Calculated properties

[r2SCAN's harmonic phonons] wurtzite BeTe: band gap shift due to zero-point motion in a fixed cell, with phonons from r2SCAN = -90 meV, phonon-induced bandgap shift ΔE_g at T = 300 K (r2SCAN phonons, no thermal expansion) = -146 meV